Simulation summary

## Co₅Ga₂Mn in I4/mmm, -1% isotropic strain within the (110) plane
PBEsol results
εzz (z normal to the (110) plane): 1.444 %

## AgIr₇ in P4/mmm, -0.5% isotropic strain within the (110) plane
r2SCAN results
εzz (z normal to the (110) plane): 0.402 %